Calculated properties

Calculations on the cesium rubidium palladium chloride CsRbPdCl4 (Pmmm, No. 47) with r2SCAN+rVV10 yield a zz component of the Cs electric-field-gradient tensor in its principal axis system of 4.03 ×10²¹ V/m², a quadrupole asymmetry parameter for cesium of 0.31, a magnitude of the Cs quadrupole coupling constant of 0.334 MHz, a position of the highest-frequency peak in the cesium NQR spectrum of 0.071 MHz, a zz component of the Rb electric-field-gradient tensor in its principal axis system of -2.13 ×10²¹ V/m² and a quadrupole asymmetry parameter for rubidium of 0.82. With r2SCAN+rVV10, we obtain for the strontium copper gold antimonide Sr2CuAuSb2 (P-6m2, No. 187) a mean Bader effective charge Q_B of Sr of 1.44 e, a mean Bader effective charge Q_B of Cu of -0.24 e, a mean Bader effective charge Q_B of Au of -0.92 e and a mean Bader effective charge Q_B of Sb of -0.86 e.